Calculated properties

HgP2 (space group R3m) by r2SCAN+rVV10 → bulk modulus divided by modulus of rigidity 1.94, longitudinal sound velocity vL 3.01 km/s, sound velocity vT (shear mode) 1.66 km/s, average speed of sound 1.85 km/s, Debye temperature 195 K, κph,min 0.44 W m⁻¹ K⁻¹
KMgCoH6 (space group P312) by DFT (r2SCAN) → bulk modulus divided by modulus of rigidity 1.94, longitudinal sound velocity vL 5.30 km/s, sound velocity vT (shear mode) 2.93 km/s, average speed of sound 3.27 km/s, Debye temperature 430 K, κph,min 1.2 W m⁻¹ K⁻¹
Ba3Al2Sn3 (space group Cmcm) by DFT (r2SCAN) (remark: metallic, and in good metals electrons carry most of the heat) → bulk modulus divided by modulus of rigidity 1.44, longitudinal sound velocity vL 3.46 km/s, sound velocity vT (shear mode) 2.08 km/s, average speed of sound 2.30 km/s, Debye temperature 213 K, κph,min 0.41 W m⁻¹ K⁻¹
Co5Rh (space group C2/m) by DFT (r2SCAN) (remark: metallic, and in good metals electrons carry most of the heat) → bulk modulus divided by modulus of rigidity 2.31, longitudinal sound velocity vL 5.91 km/s, sound velocity vT (shear mode) 3.10 km/s, average speed of sound 3.47 km/s, Debye temperature 456 K, κph,min 1.3 W m⁻¹ K⁻¹
platinum tetrafluoride (PtF4) (space group Fdd2) by DFT (r2SCAN) → bulk modulus divided by modulus of rigidity 2.11, longitudinal sound velocity vL 3.12 km/s, sound velocity vT (shear mode) 1.68 km/s, average speed of sound 1.88 km/s, Debye temperature 240 K, κph,min 0.66 W m⁻¹ K⁻¹
PtRhF6 (space group P-1) by DFT (r2SCAN) → bulk modulus divided by modulus of rigidity 2.16, longitudinal sound velocity vL 3.66 km/s, sound velocity vT (shear mode) 1.96 km/s, average speed of sound 2.19 km/s, Debye temperature 281 K, κph,min 0.79 W m⁻¹ K⁻¹
VMo2Ir3 (space group Pmmm) by DFT (r2SCAN) (remark: metallic, and in good metals electrons carry most of the heat) → bulk modulus divided by modulus of rigidity 1.92, longitudinal sound velocity vL 5.88 km/s, sound velocity vT (shear mode) 3.26 km/s, average speed of sound 3.63 km/s, Debye temperature 444 K, κph,min 1.2 W m⁻¹ K⁻¹
Ni3(PO4)2·8H2O (space group C2/m) by r2SCAN+U+rVV10 → bulk modulus divided by modulus of rigidity 1.71, longitudinal sound velocity vL 5.88 km/s, sound velocity vT (shear mode) 3.37 km/s, average speed of sound 3.75 km/s, Debye temperature 566 K, κph,min 1.8 W m⁻¹ K⁻¹